crystal & symmetry & system & method & result \\
\hline
BaPdInGa & R3m & - & DFT-LDA & DOS near EF (about ±0.2 eV) 0.742 states/eV per atom; Fermi velocity averaged over the Fermi surface 4.139 10⁵ m/s \\
tetragonal Hf₂OBr₅ & #139 & - & WC & DOS near EF (about ±0.2 eV) 0.312 states/eV per atom \\
monoclinic PdAuCu₃ & #15 & - & DFT-LDA & DOS near EF (about ±0.2 eV) 0.301 states/eV per atom \\
cubic NbRuFeIn & #216 & - & AM05 & DOS near EF (about ±0.2 eV) 0.260 states/eV per atom; Fermi velocity averaged over the Fermi surface 2.036 10⁵ m/s; G_VRH 97.91 GPa; VRH Young's modulus 256.2 GPa; elastic modulus C11 341.9 GPa; elastic modulus C12 163.5 GPa \\
Mo2Al3 & I4/mmm & +2.4% biaxial strain in the (001) plane, other dimensions held & r2SCAN meta-GGA & DOS near EF (about ±0.2 eV) 0.456 states/eV per atom; strain energy 16.83 meV/atom; average in-plane stress (tensile positive) 7.162 GPa \\
orthorhombic YCo & #63 & -1% axial strain in the [100] direction & DFT-LDA & DOS near EF (about ±0.2 eV) 1.051 states/eV per atom; Fermi velocity averaged over the Fermi surface 1.698 10⁵ m/s \\
Ca3Pd2As4 & C2/m & - & HSE12s+SOC & DOS near EF (about ±0.2 eV) 0.280 states/eV per atom \\
tetragonal Ti₅Co₄Cu & #123 & - & r2SCAN+rVV10 & DOS near EF (about ±0.2 eV) 0.646 states/eV per atom; spin polarization near EF 42.38 %; maximum local spin moment 1.433 μB \\
rhombohedral Rh₂Cu₃ & #166 & under biaxial strain of +1% in the (0001) plane & r2SCAN+SOC & DOS near EF (about ±0.2 eV) 0.863 states/eV per atom; strain energy 3.075 meV/atom; average in-plane stress (tensile positive) 3.710 GPa \\
rhombohedral YNiAl₄Ge₂ & #166 & - & r2SCAN+rVV10 & DOS near EF (about ±0.2 eV) 0.167 states/eV per atom \\
cubic Ti₃Cu & #221 & under biaxial strain of +1% in the (110) plane & WC & DOS near EF (about ±0.2 eV) 1.633 states/eV per atom; Fermi velocity averaged over the Fermi surface 1.657 10⁵ m/s \\
trigonal In₂GaN₂As & #156 & sheared by +4.5% between the [11̄00] and [112̄0] axes & HSE06 hybrid DFT & DOS near EF (about ±0.2 eV) 0.050 states/eV per atom; strain energy 5.620 meV/atom; shear stress 2.397 GPa \\
trigonal Y₃C₂ & #164 & - & rev-vdW-DF2 & DOS near EF (about ±0.2 eV) 0.460 states/eV per atom \\
cubic CrCd₃Te₄ & #215 & cell parameters taken from CrCu₃Te₄ & GGA-PBEsol & DOS near EF (about ±0.2 eV) 0.443 states/eV per atom; spin polarization near EF 91.77 %; maximum local spin moment 3.682 μB \\
orthorhombic Pb₃Cu₂O₅ & #71 & - & GGA-PBEsol & DOS near EF (about ±0.2 eV) 0.261 states/eV per atom \\
rhombohedral W₂Co₃Ni₃ & #155 & - & r2SCAN meta-GGA & DOS near EF (about ±0.2 eV) 0.655 states/eV per atom \\
tetragonal NbMoCr₂N₂ & #99 & under biaxial strain of -1% in the (001) plane & WC & DOS near EF (about ±0.2 eV) 0.412 states/eV per atom \\
TiTaCu & P4/nmm & on the lattice of TiWCu & SCAN & DOS near EF (about ±0.2 eV) 0.839 states/eV per atom \\
rhombohedral LaYSeS & #160 & - & r2SCAN+SOC & DOS near EF (about ±0.2 eV) 0.417 states/eV per atom; Fermi velocity averaged over the Fermi surface 4.830 10⁵ m/s \\
tetragonal Pd₂AgSn & #123 & - & SCAN+rVV10 & DOS near EF (about ±0.2 eV) 0.582 states/eV per atom \\
orthorhombic BaSrPt₂Ga₂Sn₄ & #38 & - & r2SCAN meta-GGA & DOS near EF (about ±0.2 eV) 0.311 states/eV per atom \\
cubic InAuSb & #216 & cell parameters taken from InNiSb & WC & DOS near EF (about ±0.2 eV) 0.526 states/eV per atom; Fermi velocity averaged over the Fermi surface 7.879 10⁵ m/s \\
tetragonal Ca₂AgAl₇ & #99 & - & BLYP & DOS near EF (about ±0.2 eV) 0.225 states/eV per atom \\
orthorhombic NbRh₅ & #65 & - & HISS & DOS near EF (about ±0.2 eV) 0.446 states/eV per atom \\